DFT results

r2SCAN+rVV10 gives monoclinic C12H11Br2CuN3 (P2_1, no. 4) a number of 3d electrons per copper atom in filled states of 9.3, a mean energy of the filled copper 3d states measured from the valence band edge of -2.42 eV, a number of 2p electrons per carbon atom in filled states of 2.7, a mean energy of the filled carbon 2p states measured from the valence band edge of -5.58 eV, a number of 2p electrons per nitrogen atom in filled states of 3.6 and a mean energy of the filled nitrogen 2p states measured from the valence band edge of -4.95 eV.
r2SCAN+rVV10 gives orthorhombic strontium aluminum selenide SrAl2Se4 (Cccm, no. 66) (300 K) an a-axis phonon thermal conductivity κph of 4.3 W/mK, a lattice thermal conductivity along the b axis of 1.9 W/mK and a c-axis phonon thermal conductivity kph of 1.8 W/mK.
DFT (r2SCAN) gives NaAlO2 (Pna21) a calculated Eg^dir of 4.68 eV.
DFT (r2SCAN) gives the 119Sn Mössbauer spectrum of Sc5Sn3 (I4/mcm) a mean isomer shift δ with respect to CaSnO3 or SnO2 of 1.74 mm/s.
vdW-DF3-opt2 gives hexagonal lanthanum indium copper silicide La2InCuSi2 (P-6m2, no. 187) an average volume per atom of 23.2 Å^3/atom.
r2SCAN shifted to the HSE06 gap gives monoclinic lithium niobium oxide Li5NbO5 (C2/m, no. 12) a refractive index extrapolated to infinite wavelength of 1.89, an ε∞ of 3.57, a refractive index at 589 nm of 1.93, a birefringence in the long-wavelength limit of 0.044, a birefringence at a wavelength of 589 nm of 0.047 and a V-number of 29.
DFT (r2SCAN) gives hexagonal Cu6AuAl intermetallic (P-6m2, no. 187) a density of states at the Fermi level of 0.26 per eV per atom.
r2SCAN+U+rVV10 predicts that hexagonal cesium molybdenum chloride Cs3Mo2Cl9 (P6_3/mmc, no. 194) (300 K) has a κL of 0.58 W/mK, an isotopically pure lattice thermal conductivity of 0.59 W/mK, a lattice thermal conductivity including grain-boundary scattering (100 nm grains) of 0.49 W/mK, a lattice thermal diffusivity αL of 0.43 mm²/s, a volumetric heat capacity at constant volume of 1.34 MJ/(m³ K) and an anharmonic phonon line width in % of frequency (heat-capacity-weighted average) of 5.0.
DFT (r2SCAN) predicts that orthorhombic thorium tungsten boride ThWB4 (Cmmm, no. 65) has a reflectance at 450 nm of 42 %, a reflectance at 550 nm of 44 %, a reflectance at 633 nm of 45 % and a reflectance at 650 nm of 45 %.
DFT (r2SCAN) gives orthorhombic La2PtGa intermetallic (Amm2, no. 38) a frequency of the lowest Γ-point optical mode (negative values denote imaginary frequencies) of 64.50 1/cm.
DFT (r2SCAN) predicts that LaCuSi (P63/mmc) has an electron–phonon coupling constant λ of 0.23, a relative contribution of the three lowest phonon branches to λ of 26 %, a critical temperature for superconductivity of 0.00 K, a superconducting critical temperature Tc (anisotropic calculation) of 0.00 K, a γ (with electron-phonon mass enhancement) of 2.5 mJ/(K² mol of formula units) and a spin-summed density of states at the Fermi energy of 0.28 per eV per atom.
r2SCAN with HSE06's shift predicts that a-As26In12Te62 (remark: a learned potential made the glass; this method failed a lab check: Tauc gap, between like materials) has a calculated Tauc gap of 0.725 eV.